{"formula": "LiBiSn₂O₆", "sg": "R3, no. 146", "xc": "PBEsol", "cell volume V (hexagonal axes) [Å³]": 378.6, "number of atoms in the cell": 30, "volume per atom [Å³]": 12.62}
{"formula": "HfZr2N2", "sg": "C2/m", "xc": "r²SCAN", "unit cell volume (Z = 4) [Å³]": 287.2}
{"formula": "LaCuTeSe", "sg": "P2₁/c, no. 14", "xc": "r2SCAN+rVV10", "unit cell volume [Å³]": 395.8, "number of formula units Z": 4}
{"formula": "Ti₃PdPt₂Ge₂Si", "sg": "Amm2, no. 38", "xc": "PBEsol", "conventional cell volume (18 atoms) [Å³]": 270.6, "volume per atom [Å³]": 15.03}
{"formula": "Cu₂Hg₂SnO₅", "sg": "P1, no. 1", "xc": "r2SCAN+rVV10", "unit-cell volume [Å³]": 1080, "number of formula units Z": 8}
{"formula": "Ir₄Si₃", "sg": "R-3m, no. 166", "xc": "r²SCAN", "volume of the unit cell (hexagonal axes, 84 atoms) [Å³]": 1198}
{"formula": "Sr₂MnBr₆", "sg": "R-3, no. 148", "xc": "rev-vdW-DF2", "unit cell volume (hexagonal axes, 27 atoms) [Å³]": 861.7}
{"formula": "LuYAl2O6", "sg": "Imm2", "xc": "MACE-MPA-0 (machine-learned potential)", "cell volume (Z = 2) [Å³]": 204.9}
{"formula": "hexagonal WSi₂", "sg": "P6₂22, no. 180", "xc": "r²SCAN", "unit cell volume (9 atoms) [Å³]": 120.0}
{"formula": "Ba3Ca3TlBi2", "sg": "P-62m", "xc": "r2SCAN+rVV10", "conventional cell volume [Å³]": 343.3, "number of formula units Z": 1}
{"formula": "MgSc₂Se₂Te₂", "sg": "P1, no. 1", "xc": "r²SCAN", "volume of the unit cell [Å³]": 233.8, "number of formula units Z": 1}
{"formula": "V₈GaC₄", "sg": "P-3m1, no. 164", "xc": "r²SCAN", "cell volume [Å³]": 144.0, "number of atoms in the cell": 13, "volume per atom [Å³]": 11.08}
{"formula": "Fe2NiPdB4", "sg": "Pm", "xc": "PBEsol", "unit cell volume (8 atoms) [Å³]": 66.30, "volume per atom [Å³]": 8.287}
{"formula": "HfWC2", "sg": "P4/mmm", "xc": "PW91", "unit cell volume [Å³]": 45.55, "number of atoms in the cell": 4}
{"formula": "BiO(IO₃)", "sg": "Pca2₁, no. 29", "xc": "RPBE", "conventional cell volume [Å³]": 419.8, "number of formula units Z": 4}
{"formula": "SrZn₂N₂", "sg": "P-3m1, no. 164", "xc": "SevenNet-0 (machine-learned potential)", "cell volume V (5 atoms) [Å³]": 69.17}
{"formula": "ScTi₆Ta", "sg": "P-6m2, no. 187", "xc": "LDA", "unit-cell volume [Å³]": 135.0, "number of atoms in the cell": 8}
{"formula": "CaCsSCl", "sg": "R3m, no. 160", "xc": "r2SCAN+rVV10+SOC", "volume of the unit cell (hexagonal axes) [Å³]": 363.1, "number of atoms in the cell": 12}
{"formula": "Li₂MgTiO₄", "sg": "I-4m2, no. 119", "xc": "r²SCAN", "volume of the conventional unit cell (16 atoms) [Å³]": 141.8}
{"formula": "MgZnTe2", "sg": "P3m1", "xc": "r²SCAN", "unit-cell volume (4 atoms) [Å³]": 124.7}
{"formula": "ScV₂Ge", "sg": "P4/mmm, no. 123", "xc": "r²SCAN", "cell volume [Å³]": 817.4, "number of atoms in the cell": 48}
{"formula": "HfZrSiCl2", "sg": "P3m1", "xc": "r2SCAN+rVV10", "volume of the unit cell [Å³]": 108.4, "number of atoms in the cell": 5}
{"formula": "Ba₂CdBi₂", "sg": "Cmc2₁, no. 36", "xc": "MACE-MPA-0 (machine-learned potential)", "unit-cell volume (Z = 4) [Å³]": 819.4}
{"formula": "Pd₄Ag₃Au₄", "sg": "Immm, no. 71", "xc": "r²SCAN", "cell volume (22 atoms) [Å³]": 365.9, "volume per atom [Å³]": 16.63}